Calculated properties

According to r2SCAN+rVV10, Ru(0001) on TaN(10−10) (tungsten carbide structure) has a reversible work per unit area to separate the interface into two free surfaces of 2.80 J/m^2, an effective work of adhesion min(W_sep, 2γ_metal) of 2.80 J/m^2, a Young–Dupré contact angle of 98 ° and an interface distance d_int of 1.97 angstrom.